Computed values

| Compound | Space group | Method | Result |
|---|---|---|---|
| zirconium disulphide | P-3m1 | PBE+D3(BJ) | unit cell volume (3 atoms) 65.36 Å³; volume per atom 21.79 Å³ |
| Ge7Sn | Cm | PET-MAD-S 1.6 (machine-learned potential) | unit cell volume 393.2 Å³; number of atoms in the cell 16; volume per atom 24.57 Å³ |